DFT results

trigonal V6C5, single silicon impurity atom
functional: r2SCAN
remark: it replaces V; with a chemical potential of -1.21 eV for the replaced atom
solution enthalpy referenced to the pure solute element: 2.42 eV

WC-type tantalum(III) nitride, dilute Mg at the Ta position (Mg_Ta)
functional: r2SCAN
remark: with a chemical potential of -1.59 eV for the replaced atom
solution enthalpy referenced to the pure solute element: 0.93 eV

Ni2P (P-62m), dilute Bi solute
functional: r2SCAN
remark: it replaces P; with a chemical potential of -0.6 eV for the replaced atom
solution enthalpy referenced to the pure solute element: 2.25 eV

lautite (CuAsS), single vanadium impurity atom
functional: r2SCAN
remark: it replaces Cu; with a chemical potential of -0.17 eV for the replaced atom
solution enthalpy referenced to the pure solute element: 0.00 eV

Mo3Pd2N (P4_132), single calcium impurity atom
functional: r2SCAN
remark: it replaces Mo; with a chemical potential of -0.08 eV for the replaced atom
solution enthalpy referenced to the pure solute element: 0.64 eV

EuZrSe3 (Pnma), single niobium impurity atom
functional: r2SCAN
remark: it replaces Zr; with a chemical potential of -3.01 eV for the replaced atom
solution enthalpy referenced to the pure solute element: -0.72 eV

Mn2Co2Al7 (C2/m), single tin impurity atom
functional: r2SCAN
remark: it replaces Al; with a chemical potential of -0.24 eV for the replaced atom
solution enthalpy referenced to the pure solute element: 0.82 eV

LaAsS (Pnma), dilute Si solute
functional: r2SCAN
remark: it replaces As; with a chemical potential of -0.42 eV for the replaced atom
solution enthalpy referenced to the pure solute element: 0.97 eV